Computed values

tetragonal Ba₂MgPd₃As₄ in P4̄m2 was studied in r2SCAN meta-GGA, where its energy above hull (E_hull) equals 33 meV per atom, its cohesive energy per atom equals 3.85 eV per atom, its DOS at EF equals 0.33 per eV per atom, its band value of the electronic specific heat coefficient equals 7.8 mJ/(mol K²) and its density ρ equals 7.00 g/cm³.

orthorhombic Ca₆Ag₅Au in Cmmm was studied in r2SCAN meta-GGA, where its energy above hull (E_hull) equals 28 meV per atom, its cohesive energy per atom equals 2.89 eV per atom, its DOS at EF equals 0.80 per eV per atom, its band value of the electronic specific heat coefficient equals 22.6 mJ/(mol K²), its density ρ equals 5.47 g/cm³ and its formation energy E_f calculated with spin–orbit coupling (SOC) equals -0.372 eV per atom.

Within r2SCAN meta-GGA, RbTl4Np3O12 in Im-3m is found to have an energy above hull (E_hull) of 62 meV per atom, a cohesive energy per atom of 5.05 eV per atom, a DOS at EF of 0.74 per eV per atom, a band value of the electronic specific heat coefficient of 34.8 mJ/(mol K²), a density ρ of 8.74 g/cm³ and a formation energy E_f calculated with spin–orbit coupling (SOC) of -2.236 eV per atom.

Within r2SCAN meta-GGA, trigonal Ca₂H₃Br in P3̄m1 is found to have an isochoric molar heat capacity at 50 K of 27.0 J/(mol K), an isochoric molar heat capacity at 100 K of 54.0 J/(mol K), an isochoric molar heat capacity at 200 K of 76.8 J/(mol K), an isochoric molar heat capacity at 298 K of 94.2 J/(mol K), an isochoric molar heat capacity at 600 K of 126.0 J/(mol K) and an isochoric molar heat capacity at 1000 K of 139.8 J/(mol K).

a-Ag₀.₁Se₀.₉ was studied in r2SCAN+rVV10 (remark: a learned potential made the glass), where its lattice vibrational entropy at room temperature equals 5.46 k_B per atom and its energy of zero-point motion equals 22.8 meV per atom.

orthorhombic ZnRh₂SiS₆ in Imma was studied in PET-MAD, harmonic, on a structure that the potential relaxed and DFT didn't, where its MLIP ratio of the top to the bottom of the first phonon gap (1 if gapless) equals 1, its zero-point energy from a machine-learned potential equals 46.9 meV per atom and its harmonic lattice entropy at 298 K from ML force field phonons equals 241 J/(mol K).

tetragonal La₃Ta₂P₂N₄ in I4/mmm was studied in r2SCAN meta-GGA, where its energy above hull (E_hull) equals 50 meV per atom, its cohesive energy per atom equals 6.43 eV per atom, its DOS at EF equals 0.15 per eV per atom, its band value of the electronic specific heat coefficient equals 4.0 mJ/(mol K²), its density ρ equals 7.80 g/cm³ and its formation energy E_f calculated with spin–orbit coupling (SOC) equals -1.551 eV per atom.

Within PBEsol+DMFT, trigonal Cu₅Rh₇ in P3m1 is found to have a Sommerfeld coefficient γ of 45.23 mJ/(mol K²).

orthorhombic Co₃Cu₃Sn₂ in Pmmm was studied in PBEsol+DMFT, where its Sommerfeld coefficient γ equals 40.800 mJ/(mol K²).

cubic MgYAu₂ in Fm3̄m was studied in PET-OMAD-S (machine-learned potential), where its minimum optical phonon frequency ω_min at the Γ point (imaginary modes negative) equals 60.25 cm^-1, its mean linear thermal expansivity at room temperature equals 15.36 10⁻⁶/K, its overall Grueneisen parameter (T = 300 K) equals 2.097, its constant-pressure heat capacity at room temperature equals 99.16 J/(mol K) and its S_298.15 equals 177.92 J/(mol K).

Within GGA-PBEsol, trigonal CaMg₂Sb₂ in P3̄m1 is found to have a minimum optical phonon frequency ω_min at the Γ point (imaginary modes negative) of 77.49 cm^-1, a mean linear thermal expansivity at room temperature of 14.33 10⁻⁶/K, an α⊥c(300 K) of 12.36 10⁻⁶/K, an αc at room temperature of 18.27 10⁻⁶/K, an overall Grueneisen parameter (T = 300 K) of 1.293 and a constant-pressure heat capacity at room temperature of 120.20 J/(mol K).

orthorhombic MoCrNi₆ in Fmmm was studied in r2SCAN meta-GGA, where its energy above hull (E_hull) equals 70 meV per atom, its cohesive energy per atom equals 4.59 eV per atom, its DOS at EF equals 0.89 per eV per atom, its band value of the electronic specific heat coefficient equals 16.88 mJ/(mol K²) and its density ρ equals 9.18 g/cm³.